First-principles data

| formula | symmetry | method | result |
|---|---|---|---|
| As₃CuLa₂Pt₄ | No. 115 | r²SCAN | ρ × λ (worst axis) 52.8 ×10⁻¹⁶ Ω m² |
| Ag₃Bi₂Sr | No. 12 | r2SCAN+rVV10 | ρ × λ (worst axis) 80.5 ×10⁻¹⁶ Ω m² |
| Ga₄Mg₄Sr₅ | No. 87 | r²SCAN | ρ × λ (worst axis) 38.6 ×10⁻¹⁶ Ω m²; spin polarization of the current -23 % |
| In₂Ir₂PdSnY₃ | No. 38 | r²SCAN | ρ × λ (worst axis) 21.5 ×10⁻¹⁶ Ω m² |
| PtSbSe | P3m1 | r²SCAN | ρ × λ (worst axis) 17.8 ×10⁻¹⁶ Ω m² |
| Al₂CoHf | No. 63 | r²SCAN | ρ × λ (worst axis) 28.3 ×10⁻¹⁶ Ω m² |
| SbZr₂ | No. 189 | r²SCAN | ρ × λ (worst axis) 27.2 ×10⁻¹⁶ Ω m² |
| As₅SeY₆ | No. 12 | r²SCAN | ρ × λ (worst axis) 36.5 ×10⁻¹⁶ Ω m² |